At the r²SCAN+rVV10 level, BaAg2IrBr8 (No. 2) shows a zz component of the Ag electric-field-gradient tensor in its principal axis system of 3.75 ×10²¹ V/m², a zz component of the Ba electric-field-gradient tensor in its principal axis system of 8.84 ×10²¹ V/m², a (V_xx − V_yy)/V_zz at the Ba site of 0.76, a Ba quadrupolar coupling magnitude of 50.4 MHz and a highest Ba NQR frequency of 27.6 MHz. At the r²SCAN+rVV10 level, C8H5CoKO5 (No. 15) shows a zz component of the K electric-field-gradient tensor in its principal axis system of -2.97 ×10²¹ V/m², a (V_xx − V_yy)/V_zz at the K site of 0.60, a K quadrupolar coupling magnitude of 4.33 MHz and a highest K NQR frequency of 2.29 MHz. According to DFT-r2SCAN, MgIr3Si7 (No. 167) has a zz component of the Mg electric-field-gradient tensor in its principal axis system of 0.54 ×10²¹ V/m², a (V_xx − V_yy)/V_zz at the Mg site of 0.00, a Mg quadrupolar coupling magnitude of 2.59 MHz and a highest Mg NQR frequency of 0.778 MHz. At the r²SCAN+U level, BaYCo4O7 (No. 36) shows a zz component of the Ba electric-field-gradient tensor in its principal axis system of -12.4 ×10²¹ V/m², a (V_xx − V_yy)/V_zz at the Ba site of 0.59, a Ba quadrupolar coupling magnitude of 71.0 MHz, a highest Ba NQR frequency of 37.5 MHz, a zz component of the Y electric-field-gradient tensor in its principal axis system of 1.86 ×10²¹ V/m² and a (V_xx − V_yy)/V_zz at the Y site of 0.14. At the r²SCAN+rVV10 level, Na(CH4ON2)Cl·H2O (No. 5) shows a zz component of the Cl electric-field-gradient tensor in its principal axis system of 0.68 ×10²¹ V/m², a (V_xx − V_yy)/V_zz at the Cl site of 0.82, a Cl quadrupolar coupling magnitude of 1.34 MHz and a highest Cl NQR frequency of 0.740 MHz. At the r²SCAN+rVV10 level, Hg2GeS (No. 160) shows a zz component of the Ge electric-field-gradient tensor in its principal axis system of -9.46 ×10²¹ V/m², a (V_xx − V_yy)/V_zz at the Ge site of 0.00, a Ge quadrupolar coupling magnitude of 44.8 MHz, a highest Ge NQR frequency of 7.47 MHz, a zz component of the S electric-field-gradient tensor in its principal axis system of -1.64 ×10²¹ V/m² and a (V_xx − V_yy)/V_zz at the S site of 0.01. At the DFT-r2SCAN level, ZrFe5Si3 (No. 123) shows a zz component of the Zr electric-field-gradient tensor in its principal axis system of 0.70 ×10²¹ V/m², a (V_xx − V_yy)/V_zz at the Zr site of 0.00, a Zr quadrupolar coupling magnitude of 2.98 MHz and a highest Zr NQR frequency of 0.894 MHz. According to r²SCAN+U, BiFeO3 (No. 6) has a zz component of the Bi electric-field-gradient tensor in its principal axis system of -37.5 ×10²¹ V/m², a (V_xx − V_yy)/V_zz at the Bi site of 0.41, a Bi quadrupolar coupling magnitude of 383 MHz, a highest Bi NQR frequency of 63.0 MHz, a zz component of the Fe electric-field-gradient tensor in its principal axis system of -3.00 ×10²¹ V/m² and a (V_xx − V_yy)/V_zz at the Fe site of 0.46. At the DFT-r2SCAN level, MgHfPt2 (Cmcm) shows a zz component of the Mg electric-field-gradient tensor in its principal axis system of 0.78 ×10²¹ V/m², a (V_xx − V_yy)/V_zz at the Mg site of 0.53, a Mg quadrupolar coupling magnitude of 3.74 MHz, a highest Mg NQR frequency of 1.07 MHz and a (V_xx − V_yy)/V_zz at the Hf site of 0.53. According to DFT-r2SCAN, Mg4Cu2Ga5 (No. 10) has a zz component of the Cu electric-field-gradient tensor in its principal axis system of 2.95 ×10²¹ V/m², a (V_xx − V_yy)/V_zz at the Cu site of 0.50, a Cu quadrupolar coupling magnitude of 15.7 MHz and a highest Cu NQR frequency of 8.17 MHz. According to r²SCAN+rVV10, La4Bi2N2Se (No. 12) has a zz component of the Bi electric-field-gradient tensor in its principal axis system of 94.0 ×10²¹ V/m², a (V_xx − V_yy)/V_zz at the Bi site of 0.28, a Bi quadrupolar coupling magnitude of 959 MHz, a highest Bi NQR frequency of 159 MHz, a zz component of the N electric-field-gradient tensor in its principal axis system of -1.27 ×10²¹ V/m² and a (V_xx − V_yy)/V_zz at the N site of 0.06. At the r²SCAN+rVV10 level, MnTeI (No. 59) shows a zz component of the Mn electric-field-gradient tensor in its principal axis system of 2.83 ×10²¹ V/m², a (V_xx − V_yy)/V_zz at the Mn site of 0.25, a Mn quadrupolar coupling magnitude of 22.6 MHz, a highest Mn NQR frequency of 6.69 MHz, a zz component of the Te electric-field-gradient tensor in its principal axis system of -12.5 ×10²¹ V/m² and a (V_xx − V_yy)/V_zz at the Te site of 0.33.